Computed values

Calculations on Hg2S5Se3Zn6 (P3m1, No. 156) with PBEsol yield a volume of the conventional unit cell of 348.6 Å³ and a number of formula units Z of 1.
With r2SCAN, we obtain for CoTe (P63/mmc, No. 194) a unit cell volume of 74.64 Å³ and a number of formula units Z of 2.
Calculations on ScBeCH (R-3m, No. 166) with rev-vdW-DF2 yield a unit cell volume (hexagonal axes, Z = 6) of 217.9 Å³.
Calculations on monazite-type AsLaO4 (P21/c, No. 14) with HSE06 yield a volume of the conventional unit cell (Z = 4) of 333.8 Å³ and a volume per atom of 13.91 Å³.
With PBEsol, we obtain for CdIn2HfO6 (R3) a conventional cell volume (hexagonal axes) of 386.3 Å³ and a number of atoms in the cell of 30.
With r2SCAN, we obtain for B6HfZr2 (P6/mmm, No. 191) a conventional cell volume of 91.38 Å³ and a number of formula units Z of 1.
With PBEsol, we obtain for PbSe2Zn (P3m1, No. 156) a unit cell volume of 115.6 Å³, a number of formula units Z of 1 and a volume per atom of 28.89 Å³.
With r2SCAN, we obtain for Cu8Ga7O16Ru (P1, No. 1) a unit cell volume of 375.4 Å³, a number of atoms in the cell of 32 and a volume per atom of 11.73 Å³.
Calculations on Co3KO4 (Pmn21, No. 31) with r²SCAN+U yield a unit cell volume (Z = 2) of 213.8 Å³.
With rev-vdW-DF2, we obtain for TaTe2 (P-6m2, No. 187) a cell volume of 320.2 Å³, a number of formula units Z of 4 and a volume per atom of 26.68 Å³.
With LDA+U, we obtain for CuAlTe2 (P3m1) a cell volume V (Z = 1) of 107.6 Å³.
Calculations on HfNi2Si3 (I4/mmm, No. 139) with r2SCAN yield a cell volume V (Z = 4) of 330.0 Å³ and a volume per atom of 13.75 Å³.
Calculations on CrO4Ta (I41md, No. 109) with r²SCAN+U yield a cell volume V (Z = 4) of 261.6 Å³.
Calculations on Al4Ni (I4/m, No. 87) with HSE06 yield a unit cell volume of 144.5 Å³ and a number of atoms in the cell of 10.
With PBE, we obtain for InGa3N4 (P-43m) a unit cell volume (8 atoms) of 102.2 Å³.
With WC, we obtain for P2Rh2Y (P4/nmm, No. 129) a conventional cell volume (10 atoms) of 158.2 Å³.
Calculations on AsHg2I (R-3m, No. 166) with PBE yield a unit-cell volume (hexagonal axes, Z = 3) of 346.2 Å³.
With r²SCAN+U+rVV10, we obtain for I5MnTl2 (P1, No. 1) a volume of the unit cell (16 atoms) of 621.4 Å³ and a volume per atom of 38.84 Å³.
Calculations on AsGa2N (P-4m2, No. 115) with SCAN yield a unit cell volume (Z = 1) of 65.80 Å³.
With r²SCANh, we obtain for KSbTe2 (C2/c, No. 15) a unit cell volume of 653.8 Å³ and a number of formula units Z of 4.
With PET-MAD-S 1.6 (machine-learned potential), we obtain for cerussite (CO3Pb) a cell volume V (20 atoms) of 271.3 Å³.
Calculations on Ba3Au2Sn3 (Cmcm) with PBEsol yield a conventional cell volume of 964.8 Å³ and a number of atoms in the cell of 32.
With PET-OMat-S (machine-learned potential), we obtain for Zr2PtRu3Si4 (P-4m2) a unit cell volume of 159.2 Å³ and a number of atoms in the cell of 10.
With r2SCAN, we obtain for LaPd3Si2 (C2/m) a volume of the unit cell (36 atoms) of 636.5 Å³ and a volume per atom of 17.68 Å³.